formula & symmetry & method & result \\
\hline
C36H38 & P-1, triclinic & r2SCAN+rVV10 shifted to the HSE06 gap & calculated absorption edge offset above Eg 0.01 eV; threshold energy for direct absorption of 10 per micrometer 3.36 eV; α at 589 nm (direct transitions only) 0.00 per μm \\
EuZnAsH & P3m1, trigonal & r2SCAN shifted to the HSE06 gap & calculated absorption edge offset above Eg 0.57 eV; threshold energy for direct absorption of 10 per micrometer 1.80 eV; α at 589 nm (direct transitions only) 32 per μm; η_max of an ideal 0.5 μm thick solar cell (direct transitions only) 18.3 % \\